DFT results

At the DFT (r2SCAN) level, CuHo2B4O10 [P2_1/c, No. 14] shows a vibrational entropy S_vib at T = 50 K of 10 J/(mol K), a vibrational entropy S_vib at T = 100 K of 46 J/(mol K), a vibrational entropy S_vib at T = 200 K of 133 J/(mol K), a vibrational entropy S_vib at T = 298 K of 218 J/(mol K), a vibrational entropy S_vib at T = 600 K of 434 J/(mol K) and a vibrational entropy S_vib at T = 1000 K of 627 J/(mol K).

According to r2SCAN+rVV10, CuDy2RbSe4 [Cmcm, No. 63] has a vibrational entropy S_vib at T = 50 K of 48.0 J/(mol K), a vibrational entropy S_vib at T = 100 K of 132.0 J/(mol K), a vibrational entropy S_vib at T = 200 K of 251.2 J/(mol K), a vibrational entropy S_vib at T = 298 K of 326.4 J/(mol K), a vibrational entropy S_vib at T = 600 K of 464.0 J/(mol K) and a vibrational entropy S_vib at T = 1000 K of 564.8 J/(mol K).

At the DFT (r2SCAN) level, cadmium selenite (CdSeO3) [Pnma, No. 62] shows a vibrational entropy S_vib at T = 50 K of 11.5 J/(mol K), a vibrational entropy S_vib at T = 100 K of 37.5 J/(mol K), a vibrational entropy S_vib at T = 200 K of 83.5 J/(mol K), a vibrational entropy S_vib at T = 298 K of 120.0 J/(mol K), a vibrational entropy S_vib at T = 600 K of 195.5 J/(mol K) and a vibrational entropy S_vib at T = 1000 K of 256.5 J/(mol K). In experiments on CdSeO3 (phase not stated), the standard entropy is 138.1 J/(mol K) (298 K).

According to r2SCAN+rVV10, C16H24AgKN4O12 [I4/m, No. 87] has a vibrational entropy S_vib at T = 50 K of 93 J/(mol K), a vibrational entropy S_vib at T = 100 K of 255 J/(mol K), a vibrational entropy S_vib at T = 200 K of 516 J/(mol K), a vibrational entropy S_vib at T = 298 K of 731 J/(mol K), a vibrational entropy S_vib at T = 600 K of 1270 J/(mol K) and a vibrational entropy S_vib at T = 1000 K of 1798 J/(mol K).

According to DFT (r2SCAN), Cs2NaAu3C6N6 [P6_3/mmc, No. 194] has a vibrational entropy S_vib at T = 50 K of 135 J/(mol K), a vibrational entropy S_vib at T = 100 K of 263 J/(mol K), a vibrational entropy S_vib at T = 200 K of 450 J/(mol K), a vibrational entropy S_vib at T = 298 K of 583 J/(mol K), a vibrational entropy S_vib at T = 600 K of 846 J/(mol K) and a vibrational entropy S_vib at T = 1000 K of 1053 J/(mol K).

At the DFT (r2SCAN) level, Al10PdBa3O20 [C2/m, No. 12] shows a vibrational entropy S_vib at T = 50 K of 37 J/(mol K), a vibrational entropy S_vib at T = 100 K of 129 J/(mol K), a vibrational entropy S_vib at T = 200 K of 347 J/(mol K), a vibrational entropy S_vib at T = 298 K of 551 J/(mol K), a vibrational entropy S_vib at T = 600 K of 1027 J/(mol K) and a vibrational entropy S_vib at T = 1000 K of 1431 J/(mol K).

According to DFT (r2SCAN), BeZnSe2 [Pmn2_1, No. 31] has a vibrational entropy S_vib at T = 50 K of 11.2 J/(mol K), a vibrational entropy S_vib at T = 100 K of 36.8 J/(mol K), a vibrational entropy S_vib at T = 200 K of 81.6 J/(mol K), a vibrational entropy S_vib at T = 298 K of 114.8 J/(mol K), a vibrational entropy S_vib at T = 600 K of 179.6 J/(mol K) and a vibrational entropy S_vib at T = 1000 K of 229.6 J/(mol K).

According to DFT (r2SCAN), L12 Ni3Fe has a vibrational entropy S_vib at T = 50 K of 3.6 J/(mol K), a vibrational entropy S_vib at T = 100 K of 24.0 J/(mol K), a vibrational entropy S_vib at T = 200 K of 70.8 J/(mol K), a vibrational entropy S_vib at T = 298 K of 105.6 J/(mol K), a vibrational entropy S_vib at T = 600 K of 172.0 J/(mol K) and a vibrational entropy S_vib at T = 1000 K of 222.0 J/(mol K).

At the r2SCAN+rVV10 level, C2HK5N4 [P4/ncc, No. 130] shows a vibrational entropy S_vib at T = 50 K of 32 J/(mol K), a vibrational entropy S_vib at T = 100 K of 108 J/(mol K), a vibrational entropy S_vib at T = 200 K of 229 J/(mol K), a vibrational entropy S_vib at T = 298 K of 314 J/(mol K), a vibrational entropy S_vib at T = 600 K of 486 J/(mol K) and a vibrational entropy S_vib at T = 1000 K of 626 J/(mol K).

According to DFT (r2SCAN), xenotime-type lutetium orthoarsenate (LuAsO4) has a vibrational entropy S_vib at T = 50 K of 7.2 J/(mol K), a vibrational entropy S_vib at T = 100 K of 30.0 J/(mol K), a vibrational entropy S_vib at T = 200 K of 78.6 J/(mol K), a vibrational entropy S_vib at T = 298 K of 118.2 J/(mol K), a vibrational entropy S_vib at T = 600 K of 205.2 J/(mol K) and a vibrational entropy S_vib at T = 1000 K of 276.6 J/(mol K).

According to r2SCAN+rVV10, Ag(C4H4N2)(NO2) [C2/c, No. 15] has a vibrational entropy S_vib at T = 50 K of 34 J/(mol K), a vibrational entropy S_vib at T = 100 K of 85 J/(mol K), a vibrational entropy S_vib at T = 200 K of 162 J/(mol K), a vibrational entropy S_vib at T = 298 K of 220 J/(mol K), a vibrational entropy S_vib at T = 600 K of 360 J/(mol K) and a vibrational entropy S_vib at T = 1000 K of 494 J/(mol K).

At the DFT (r2SCAN) level, TiSr6O8 [Fm-3m, No. 225] shows a vibrational entropy S_vib at T = 50 K of 26 J/(mol K), a vibrational entropy S_vib at T = 100 K of 98 J/(mol K), a vibrational entropy S_vib at T = 200 K of 249 J/(mol K), a vibrational entropy S_vib at T = 298 K of 369 J/(mol K), a vibrational entropy S_vib at T = 600 K of 609 J/(mol K) and a vibrational entropy S_vib at T = 1000 K of 795 J/(mol K).

At the r2SCAN+U level, Co2O(PO4) [C2/c] shows a vibrational entropy S_vib at T = 50 K of 5.6 J/(mol K), a vibrational entropy S_vib at T = 100 K of 28.8 J/(mol K), a vibrational entropy S_vib at T = 200 K of 84.0 J/(mol K), a vibrational entropy S_vib at T = 298 K of 133.6 J/(mol K), a vibrational entropy S_vib at T = 600 K of 244.8 J/(mol K) and a vibrational entropy S_vib at T = 1000 K of 339.2 J/(mol K).

According to DFT (r2SCAN), BaLa(BO3)2 [C2/c] has a vibrational entropy S_vib at T = 50 K of 29 J/(mol K), a vibrational entropy S_vib at T = 100 K of 81 J/(mol K), a vibrational entropy S_vib at T = 200 K of 169 J/(mol K), a vibrational entropy S_vib at T = 298 K of 234 J/(mol K), a vibrational entropy S_vib at T = 600 K of 374 J/(mol K) and a vibrational entropy S_vib at T = 1000 K of 491 J/(mol K).

At the DFT (r2SCAN) level, K2MgF4 [I4/mmm] shows a vibrational entropy S_vib at T = 50 K of 11.9 J/(mol K), a vibrational entropy S_vib at T = 100 K of 51.1 J/(mol K), a vibrational entropy S_vib at T = 200 K of 127.4 J/(mol K), a vibrational entropy S_vib at T = 298 K of 185.5 J/(mol K), a vibrational entropy S_vib at T = 600 K of 299.6 J/(mol K) and a vibrational entropy S_vib at T = 1000 K of 386.4 J/(mol K).

At the DFT (r2SCAN) level, Sc2Cu2Ba4O9 [Fmmm, No. 69] shows a vibrational entropy S_vib at T = 50 K of 41 J/(mol K), a vibrational entropy S_vib at T = 100 K of 136 J/(mol K), a vibrational entropy S_vib at T = 200 K of 313 J/(mol K), a vibrational entropy S_vib at T = 298 K of 447 J/(mol K), a vibrational entropy S_vib at T = 600 K of 717 J/(mol K) and a vibrational entropy S_vib at T = 1000 K of 928 J/(mol K).

According to DFT (r2SCAN), Ga2InN3 [Cc, No. 9] has a vibrational entropy S_vib at T = 50 K of 6.0 J/(mol K), a vibrational entropy S_vib at T = 100 K of 26.4 J/(mol K), a vibrational entropy S_vib at T = 200 K of 70.2 J/(mol K), a vibrational entropy S_vib at T = 298 K of 109.2 J/(mol K), a vibrational entropy S_vib at T = 600 K of 196.2 J/(mol K) and a vibrational entropy S_vib at T = 1000 K of 268.8 J/(mol K).

At the r2SCAN+rVV10 level, HgSnS [P21/m] shows a vibrational entropy S_vib at T = 50 K of 42.0 J/(mol K), a vibrational entropy S_vib at T = 100 K of 76.5 J/(mol K), a vibrational entropy S_vib at T = 200 K of 121.5 J/(mol K), a vibrational entropy S_vib at T = 298 K of 149.7 J/(mol K), a vibrational entropy S_vib at T = 600 K of 201.0 J/(mol K) and a vibrational entropy S_vib at T = 1000 K of 239.1 J/(mol K).

According to r2SCAN+U, MoZrGaO6 [P4_2nm, No. 102] has a vibrational entropy S_vib at T = 50 K of 8.1 J/(mol K), a vibrational entropy S_vib at T = 100 K of 35.1 J/(mol K), a vibrational entropy S_vib at T = 200 K of 102.6 J/(mol K), a vibrational entropy S_vib at T = 298 K of 162.9 J/(mol K), a vibrational entropy S_vib at T = 600 K of 297.0 J/(mol K) and a vibrational entropy S_vib at T = 1000 K of 405.9 J/(mol K).

According to DFT (r2SCAN), SrNaP3O9 [P-1, No. 2] has a vibrational entropy S_vib at T = 50 K of 18 J/(mol K), a vibrational entropy S_vib at T = 100 K of 67 J/(mol K), a vibrational entropy S_vib at T = 200 K of 165 J/(mol K), a vibrational entropy S_vib at T = 298 K of 248 J/(mol K), a vibrational entropy S_vib at T = 600 K of 433 J/(mol K) and a vibrational entropy S_vib at T = 1000 K of 594 J/(mol K).

At the DFT (r2SCAN) level, barium copper sulfide fluoride (BaCuSF) [P4/nmm, No. 129] shows a vibrational entropy S_vib at T = 50 K of 20.4 J/(mol K), a vibrational entropy S_vib at T = 100 K of 55.2 J/(mol K), a vibrational entropy S_vib at T = 200 K of 108.8 J/(mol K), a vibrational entropy S_vib at T = 298 K of 145.2 J/(mol K), a vibrational entropy S_vib at T = 600 K of 212.8 J/(mol K) and a vibrational entropy S_vib at T = 1000 K of 263.2 J/(mol K).

At the DFT (r2SCAN) level, LiUN2 [I41/amd] shows a vibrational entropy S_vib at T = 50 K of 4.8 J/(mol K), a vibrational entropy S_vib at T = 100 K of 19.2 J/(mol K), a vibrational entropy S_vib at T = 200 K of 53.6 J/(mol K), a vibrational entropy S_vib at T = 298 K of 82.8 J/(mol K), a vibrational entropy S_vib at T = 600 K of 144.8 J/(mol K) and a vibrational entropy S_vib at T = 1000 K of 194.0 J/(mol K).

According to r2SCAN+rVV10, MnCaBaTe3 [Pnma, No. 62] has a vibrational entropy S_vib at T = 50 K of 51.6 J/(mol K), a vibrational entropy S_vib at T = 100 K of 122.4 J/(mol K), a vibrational entropy S_vib at T = 200 K of 214.8 J/(mol K), a vibrational entropy S_vib at T = 298 K of 271.8 J/(mol K), a vibrational entropy S_vib at T = 600 K of 375.0 J/(mol K) and a vibrational entropy S_vib at T = 1000 K of 451.2 J/(mol K).

At the DFT (r2SCAN) level, WZ aluminium arsenide (AlAs) shows a vibrational entropy S_vib at T = 50 K of 4.4 J/(mol K), a vibrational entropy S_vib at T = 100 K of 15.4 J/(mol K), a vibrational entropy S_vib at T = 200 K of 36.8 J/(mol K), a vibrational entropy S_vib at T = 298 K of 53.4 J/(mol K), a vibrational entropy S_vib at T = 600 K of 85.8 J/(mol K) and a vibrational entropy S_vib at T = 1000 K of 110.8 J/(mol K). Experimentally, AlAs (cubic, F-43m) has a standard entropy of 60.2 J/(mol K) (298 K).